[DFT (LDA)] hexagonal GaSn in P-6m2: ΔHf = 0.07 eV/atom